Simulation summary

compound  symmetry  case  method  r2SCAN+U-derived photon energy of Mn(II) emission [eV]
orthorhombic Mg$_{3}$CuLuS$_{5}$  Cmcm  ion: Mn2+  r2SCAN+U, scaled to measurement  1.76
tetragonal BeZnO$_{2}$  I$\bar{4}$2d  -  r2SCAN+U, scaled to measurement  2.17
spinel Ga$_{2}$MgO$_{4}$  -  -  r2SCAN+U, scaled to measurement  2.46
monoclinic Mg$_{3}$Ba$_{2}$F$_{10}$  C2/m  -  r2SCAN+U, scaled to measurement  1.96